r2SCAN+SOC run on β-HfB₂O₅, electrons finished: Seebeck coefficient α for a doping density of 1e+18/cm³ at room temperature = -625 μV/K, Seebeck coefficient α for a doping density of 1e+19/cm³ at room temperature = -428 μV/K, Seebeck coefficient α for a doping density of 1e+20/cm³ at room temperature = -237 μV/K, Seebeck coefficient α for a doping density of 1e+21/cm³ at room temperature = -92 μV/K
r²SCAN run on PAsTe₃ (space group P2₁/m) finished: mean P-site bond distance (CN = 6) = 2.848 Å
r²SCAN run on Ba₂ZnPaO₆ (space group Fm-3m) finished: volume = 15.0 Å³/atom
SevenNet-l3i5 (machine-learned potential) run on La3Zn2Ge (space group P4/mmm) finished: formation energy per atom = -0.49 eV/atom
r2SCAN+rVV10 with HSE06 band edges run on Pb(001) deposited on rhombohedral perovskite-structured LaAlO₃(10−14) finished: electron barrier height = 1.55 eV
r2SCAN with HSE06 band edges run on barium zincate (BaZnO₂) (space group P3₁21), barium-on-zinc antisite (BaZn) finished: number of unpaired spins in charge state +1 = 1, number of unpaired spins in charge state 0 = 0.00
r2SCAN+rVV10 shifted to the HSE06 gap run on C₁₇H₁₄FeO₃ (space group P-1) finished: refractive index at 589 nm for light polarized at 22° to a = 1.78, real part of the refractive index at 589 nm with the electric field 32° off the b axis = 1.96, refractive index at 589 nm at 27° to the c axis = 2.39
r²SCAN run on Ti₄AlSnC₂ (space group P-6m2) finished: elastic stiffness constant C11 = 307 GPa, elastic stiffness constant C12 = 76.3 GPa, elastic stiffness constant C13 = 67.9 GPa, elastic stiffness constant C33 = 285 GPa, elastic stiffness constant C44 = 111 GPa